DFT results

With a dielectric-dependent hybrid + SOC, we obtain for the La0.5Bi0.5Al0.75Sc0.25O3/LaAl0.75Sc0.25O3 heterojunction (substrate: La0.5Bi0.5Al0.75Sc0.25O3(001)) a hole barrier from La0.5Bi0.5Al0.75Sc0.25O3 into LaAl0.75Sc0.25O3 of 0.392 eV, a theoretical band gap of La0.5Bi0.5Al0.75Sc0.25O3 of 3.94 eV and a theoretical band gap of LaAl0.75Sc0.25O3 of 5.89 eV.
Calculations on LaCo6Ge4 (P-6m2) with r²SCAN yield a logarithmic volume derivative of the magnetic moment of 4.16 and a hydrostatic bulk modulus of 117 GPa.
With r²SCAN, we obtain for CrLi8S6 (P6_3cm) an energy above the convex hull of 75 meV/atom, an atomisation energy per atom of 3.58 eV atom⁻¹ and a crystallographic density D_x of 1.86 g/cm3.
Calculations on LuTe (P-6m2) with r²SCAN yield a formation energy from the elements of -1.27 eV atom⁻¹.